Calculated properties

r2SCAN+rVV10 gives Ge3 Pb1 S4 (space group Pm, No. 6) a volume of 22.1 Å³ per atom.